La4Ce2CoSn2 (space group Amm2)
functional: PBEsol
average distance d_avg from Ce to the 2 nearest atoms: 3.245 angstrom